{"compound": "Bi2MgPt2Zr", "space_group": "#122", "method": "r²SCAN", "Im ε_inter at ħω = 3 eV": 17, "Im ε_inter at ħω = 5 eV": 10}